Computed values

- Ag2IrO4 (C2/m): DFT (r2SCAN) C44 21.0 GPa, C55 60.0 GPa, C66 33.9 GPa, C15 23.6 GPa, C25 18.9 GPa, C35 58.4 GPa
- glassy (SiO2)0.87(GeO2)0.13: r2SCAN+rVV10 (remark: a learned potential made the glass; the cells have voids) volumetric mass density 2.44 g/cc
- Fr2TeCl4 (I4/mmm): r2SCAN+rVV10 Te–Cl nearest-neighbor distance 2.62 angstrom, Fr–Cl nearest-neighbor distance 3.59 angstrom
- Sc3IrB7 (Cmcm): DFT (r2SCAN) (remark: metallic, and in good metals electrons carry most of the heat) bulk/shear modulus ratio 1.12, compressional wave velocity 8.73 km s⁻¹, shear wave velocity 5.57 km s⁻¹, mean sound velocity v_m 6.12 km s⁻¹, T_D 840 K, amorphous limit of the lattice thermal conductivity 2.4 W/m-K